Task: estimate the SevenNet-0 (machine-learned potential) result for Ge$_2$HfZrO$_6$ (space group P4mm).
Answer: unit cell volume 142.0 Å³ and number of atoms in the cell 10

Task: estimate the PBEsol result for ScTi$_3$N$_4$ (space group Pm$\bar{3}$m).
Answer: unit cell volume 77.68 Å³, number of formula units Z 1 and volume per atom 9.710 Å³

Q: What does r2SCAN give for SrLaAg2As2 (space group P-3m1)?
A: The unit cell volume (Z = 1) is 147.0 Å³.

Q: What does r2SCAN+rVV10 give for ScInSb$_2$O$_6$ (space group R3)?
A: The unit cell volume (hexagonal axes) is 490.2 Å³ and the number of atoms in the cell is 30.